DFT results

La3ZrZn4 [P4/mmm] was studied in r2SCAN, where its resistivity times mean free path along worst axis equals 30.9 ×10⁻¹⁶ Ω m².

Zr3NiIr2Zn2In [Amm2] was studied in r2SCAN, where its resistivity times mean free path along worst axis equals 26.5 ×10⁻¹⁶ Ω m².

Within r2SCAN, Sr2YPdO6 [P21/c] is found to have a resistivity times mean free path along worst axis of 50.4 ×10⁻¹⁶ Ω m² and a spin polarisation of current of -100 %.

SrScAg2 [P4/mmm] was studied in r2SCAN, where its resistivity times mean free path along worst axis equals 14.1 ×10⁻¹⁶ Ω m².

Within r2SCAN, Nb5ZnSn3 [P63/mcm] is found to have a resistivity times mean free path along worst axis of 24.0 ×10⁻¹⁶ Ω m².

Within r2SCAN, YAu4In [Cmmm] is found to have a resistivity times mean free path along worst axis of 18.6 ×10⁻¹⁶ Ω m².

NiRhBi6 [C2/m] was studied in r2SCAN+rVV10, where its resistivity times mean free path along worst axis equals 37.3 ×10⁻¹⁶ Ω m².

La2Pd4InSn3 [P-4m2] was studied in r2SCAN, where its resistivity times mean free path along worst axis equals 23.3 ×10⁻¹⁶ Ω m².

Mg5AuZn4 [P4/mmm] was studied in r2SCAN, where its resistivity times mean free path along worst axis equals 11.0 ×10⁻¹⁶ Ω m².

YIn2Sn [P4/mmm] was studied in r2SCAN, where its resistivity times mean free path along worst axis equals 12.6 ×10⁻¹⁶ Ω m².

Within r2SCAN, Y3MgSc3S8 [R-3m] is found to have a resistivity times mean free path along worst axis of 22.5 ×10⁻¹⁶ Ω m².

Within r2SCAN, BaCaSn2 [Cmcm] is found to have a resistivity times mean free path along worst axis of 71.3 ×10⁻¹⁶ Ω m².